Simulation summary

- ordered Hf₀.₅Zr₂.₅AlN [Amm2]: DFT-HSE06 conventional cell volume (20 atoms) 344.5 Å³
- ZnGaN₂ [P4̄m2]: DFT-r2SCAN conventional cell volume 46.21 Å³, number of formula units Z 1
- AgAu2 [I41/amd]: DFT-r2SCAN unit cell volume 417.6 Å³, number of atoms in the cell 24
- NbMoCN [R3m]: WC unit cell volume (hexagonal axes, 12 atoms) 128.5 Å³
- TaVGe2Si2 [Amm2]: DFT-r2SCAN unit-cell volume 174.1 Å³, number of formula units Z 2, volume per atom 14.51 Å³
- NaMnInS3 [Cmcm]: DFT-r2SCAN unit cell volume 529.0 Å³, number of atoms in the cell 24
- SrLaCuAlO₅ [Pbcm]: r²SCAN+U conventional cell volume 477.7 Å³, number of atoms in the cell 36
- ZnIn₂SnN₄ [I4̄]: DFT-r2SCAN volume of the unit cell 233.0 Å³, number of formula units Z 2
- RbMgPS₄ [I222]: r²SCAN+rVV10 unit-cell volume 384.3 Å³, number of atoms in the cell 14
- RbCN₅O₂ [Cc]: DFT-PBEsol volume of the conventional unit cell 546.9 Å³, number of atoms in the cell 36
- FeCoSn₄ [I422]: optB86b-vdW unit cell volume (12 atoms) 220.1 Å³
- Na₄Ti₃O₆ [R3̄m]: DFT-r2SCAN volume of the unit cell (hexagonal axes) 462.5 Å³, number of atoms in the cell 39, volume per atom 11.86 Å³